Simulation summary

Crystal; Symmetry; Case; Theory; Remark; Result
cobalt monoboride (CoB); Cmcm; -; PBEsol+DMFT; -; "largest lasting moment of a d shell in the paramagnet 0.111 μB; largest instantaneous moment of a d shell 1.411 μB; mass enhancement of the quasiparticles 1.314"
TiSi5C6; P3m1; -; PBEsol+DMFT; -; "largest lasting moment of a d shell in the paramagnet 0.000 μB; largest instantaneous moment of a d shell 1.467 μB"
Fe2Ni; Cmcm; -; PBEsol+DMFT; -; "largest lasting moment of a d shell in the paramagnet 1.688 μB; largest instantaneous moment of a d shell 2.324 μB; mass enhancement of the quasiparticles 3.588"
SrMgRh4; F-43m; Rh-site Cu, x_Cu = 25%; PBEsol+DMFT; -; "largest lasting moment of a d shell in the paramagnet 0.173 μB; largest instantaneous moment of a d shell 1.140 μB"
SrCuMnSe3; P21/m; -; PBEsol+DMFT; -; "largest lasting moment of a d shell in the paramagnet 4.208 μB; largest instantaneous moment of a d shell 4.289 μB"
Ag2PdSn; P4/mmm; -; PBEsol+DMFT; -; "largest lasting moment of a d shell in the paramagnet 0.017 μB; largest instantaneous moment of a d shell 0.634 μB; mass enhancement of the quasiparticles 1.007"
Y6FeSn2(10-10); P-62m; t_film = 13.9 Å; PBEsol+DMFT; -; "largest lasting moment of a d shell in the paramagnet 0.350 μB; largest instantaneous moment of a d shell 1.912 μB; mass enhancement of the quasiparticles 1.075"
CuAl2-type Ta2Ni; I4/mcm; -; PBEsol+DMFT; -; "largest lasting moment of a d shell in the paramagnet 0.051 μB; largest instantaneous moment of a d shell 1.083 μB; mass enhancement of the quasiparticles 1.052"
MgNbFeCo; P4/mmm; 2/2 superlattice; PBEsol+DMFT; -; "largest lasting moment of a d shell in the paramagnet 0.202 μB; largest instantaneous moment of a d shell 1.747 μB; mass enhancement of the quasiparticles 1.426"
Ta4Cr3; Cmmm; -; PBEsol+DMFT; -; "largest lasting moment of a d shell in the paramagnet 0.207 μB; largest instantaneous moment of a d shell 1.987 μB"
V2TaSn; Cmcm; -; PBEsol+DMFT; -; "largest lasting moment of a d shell in the paramagnet 0.411 μB; largest instantaneous moment of a d shell 1.943 μB; mass enhancement of the quasiparticles 1.462"
Co4AuSn5; P4/mmm; cell parameters taken from Co4AuGa5; PBEsol+DMFT; -; "largest lasting moment of a d shell in the paramagnet 0.174 μB; largest instantaneous moment of a d shell 1.239 μB; mass enhancement of the quasiparticles 1.283"
CoPt6In; P4/mmm; +0.5% (001) biaxial strain; PBEsol+DMFT; not the ground state; "largest lasting moment of a d shell in the paramagnet 1.663 μB; largest instantaneous moment of a d shell 1.913 μB"
PdNi6; C2/m; -; PBEsol+DMFT; -; "largest lasting moment of a d shell in the paramagnet 0.418 μB; largest instantaneous moment of a d shell 1.048 μB; mass enhancement of the quasiparticles 2.475"
MnSn6; Cmcm; at 3 gigapascals; PBEsol+DMFT; -; "largest lasting moment of a d shell in the paramagnet 3.336 μB; largest instantaneous moment of a d shell 3.524 μB"
CoNi3SiGe; P-6m2; -; PBEsol+DMFT; -; "largest lasting moment of a d shell in the paramagnet 0.190 μB; largest instantaneous moment of a d shell 1.359 μB; mass enhancement of the quasiparticles 1.384"
Sc2CoAs; Amm2; -1.2% (010) biaxial strain; PBEsol+DMFT; -; "largest lasting moment of a d shell in the paramagnet 0.277 μB; largest instantaneous moment of a d shell 1.438 μB; mass enhancement of the quasiparticles 1.312"
CoPtCu5; R3m; -; PBEsol+DMFT; -; "largest lasting moment of a d shell in the paramagnet 1.254 μB; largest instantaneous moment of a d shell 1.782 μB; mass enhancement of the quasiparticles 2.967"
Ni3Mg; I4/mmm; -; PBEsol+DMFT; -; "largest lasting moment of a d shell in the paramagnet 0.268 μB; largest instantaneous moment of a d shell 0.982 μB; mass enhancement of the quasiparticles 1.996"
Hf3Zr3MnSn2; P-62m; -; PBEsol+DMFT; -; "largest lasting moment of a d shell in the paramagnet 0.452 μB; largest instantaneous moment of a d shell 2.014 μB"
PtNi5; P4/mmm; -; PBEsol+DMFT; -; "largest lasting moment of a d shell in the paramagnet 0.378 μB; largest instantaneous moment of a d shell 1.054 μB; mass enhancement of the quasiparticles 2.292"
ZrMo2SiC4; P3m1; -0.5% (11-20) biaxial strain; PBEsol+DMFT; -; "largest lasting moment of a d shell in the paramagnet 0.055 μB; largest instantaneous moment of a d shell 1.717 μB; mass enhancement of the quasiparticles 1.050"
CoNiAgIr; Pmm2; -; PBEsol+DMFT; -; "largest lasting moment of a d shell in the paramagnet 1.223 μB; largest instantaneous moment of a d shell 1.777 μB; mass enhancement of the quasiparticles 2.651"
NbMo2O8; P-3m1; cell parameters taken from CrMo2O8; PBEsol+DMFT; -; "largest lasting moment of a d shell in the paramagnet 0.164 μB; largest instantaneous moment of a d shell 1.397 μB; mass enhancement of the quasiparticles 1.056"